crystal	symmetry	system	method	remark	maximum stable charge [e]
HfO2	Pca2_1, No. 29	silicon dopant on a hafnium site next to a lanthanum dopant on a hafnium site	HSE06 hybrid DFT	the host may rearrange around La_Hf–Si_Hf(+2); shallow levels aren't counted	2